First-principles data

compound & symmetry & system & method & resistivity's change with a tenth of the assumed scattering rate [%] & paramagnet's electronic thermal conductivity at 600 K by DMFT [W/(m K)] \\
\hline
L21 MnNi$_2$Sn & - & - & r²SCAN+DMFT at 600 K with a fixed double counting & 31 & 16.3 \\
tetragonal Fe$_4$GeNi$_{15}$ & P4/mmm, No. 123 & - & r²SCAN+DMFT at 600 K with a fixed double counting & 18 & 16.5 \\
monoclinic AlNiO$_2$ & C2/m, No. 12 & double counting: following, bands: r2scan, kelvin: 600 & r²SCAN+DMFT at 600 K & 42 & 4.6 \\